At the r²SCAN level, monoclinic SrLaF5 [C2/c, #15] shows a cell volume (28 atoms) of 421.0 Å³.
At the MS2 level, orthorhombic potassium peroxide [Cmce, #64] shows a cell volume (Z = 4) of 302.7 Å³.
At the SOGGA level, monoclinic LiAgSb2O4 [Pm, #6] shows a cell volume (Z = 1) of 118.4 Å³.
According to DFT-LDA, Ni2Ga2Al [P-3m1] has a cell volume (Z = 1) of 65.24 Å³.
According to rigid-ion Morse (force field), K2NiF4-type strontium orthotitanate has a cell volume of 193.8 Å³, a number of atoms in the cell of 14 and a volume per atom of 13.84 Å³.
At the PET-MAD-S 1.6 (machine-learned potential) level, trigonal lithium hexafluorohafnate [P-31m, #162] shows a cell volume (9 atoms) of 97.66 Å³.
At the vdW-DF3-opt2 level, SbTeSe [C2/m] shows a cell volume (Z = 4) of 358.8 Å³.
According to DFT-LDA, tetragonal ordered W0.5Mo0.5GeSi [P4mm, #99] has a cell volume of 83.06 Å³, a number of atoms in the cell of 6 and a volume per atom of 13.84 Å³.
According to SG4, orthorhombic ZrRuPtZn [Pmmm, #47] has a cell volume of 61.28 Å³ and a number of atoms in the cell of 4.
According to GGA-PBEsol, orthorhombic K2CuAgHf2Te6 [Amm2, #38] has a cell volume (24 atoms) of 687.4 Å³.
According to SevenNet-l3i5 (machine-learned potential), tetragonal FePt2Ni [P4/mmm, #123] has a cell volume (4 atoms) of 55.20 Å³ and a volume per atom of 13.80 Å³.
According to PET-OMAD-S (machine-learned potential), TaNbP2 [C2] has a cell volume (24 atoms) of 372.2 Å³ and a volume per atom of 15.51 Å³.
According to GGA-PBE, cubic palladium diselenide has a cell volume of 246.2 Å³ and a number of formula units Z of 4.
At the r²SCAN+rVV10 level, triclinic C6H12Cl2HgN4Se3 [P-1, #2] shows a cell volume (Z = 2) of 730.3 Å³.
According to GGA-PBEsol, rhombohedral Zr15WO9N16 [R3, #146] has a cell volume (hexagonal axes) of 1536 Å³ and a number of atoms in the cell of 123.
At the DFT-LDA level, rhombohedral ScGaN2 [R-3m, #166] shows a cell volume (hexagonal axes) of 120.8 Å³ and a number of formula units Z of 3.
According to HISS, Ta7Co [Im-3m] has a cell volume of 272.4 Å³, a number of atoms in the cell of 16 and a volume per atom of 17.03 Å³.
At the r²SCAN level, trigonal TlSnSbBr6 [P312, #149] shows a cell volume (Z = 1) of 343.6 Å³.
At the r²SCAN+SOC level, cubic PdSn2 [Fm-3m, #225] shows a cell volume of 272.0 Å³, a number of atoms in the cell of 12 and a volume per atom of 22.66 Å³.
According to GGA-PBEsol, rhombohedral Pb2HgSnS4 [R-3m, #166] has a cell volume (hexagonal axes, Z = 3) of 570.0 Å³.
At the HSE06+D3 level, orthorhombic cadmium thioaluminate [Pnma, #62] shows a cell volume (28 atoms) of 601.7 Å³ and a volume per atom of 21.49 Å³.
At the r²SCAN+rVV10 level, orthorhombic barium hafnium sulfide [Pnma, #62] shows a cell volume (Z = 4) of 487.0 Å³.
According to SCAN+rVV10, orthorhombic Rh6GaSn [Cmmm, #65] has a cell volume of 226.9 Å³, a number of formula units Z of 2 and a volume per atom of 14.18 Å³.
According to GGA-PBEsol, hexagonal KLuO2 [P63/mmc, #194] has a cell volume (Z = 2) of 119.7 Å³.